Formula  Symmetry  Theory  Energy separation between the two highest valence bands [eV]
triclinic C$_{21}$H$_{19}$P  P1, triclinic  r²SCAN+rVV10  0.48
AlSeCl  C2/m  r²SCAN+rVV10  0.20
orthorhombic Cs$_{3}$Na$_{2}$Br$_{5}$  Immm, orthorhombic  r²SCAN+rVV10  0.01
SrTaO2N  Pmc21  r²SCAN  0.96
tetragonal Ga$_{2}$GeTe$_{4}$  I$\bar{4}$, tetragonal  r²SCAN+rVV10  1.38
rhombohedral Li$_{3}$Mg$_{5}$PbSb$_{3}$  R3m, rhombohedral  r²SCAN+rVV10  0.00
monoclinic C$_{10}$H$_{10}$N$_{2}$O$_{2}$  P2$_{1}$/c, monoclinic  r²SCAN+rVV10  0.00
trigonal Ba$_{7}$Cu$_{3}$H$_{17}$  P31c, trigonal  r²SCAN  0.00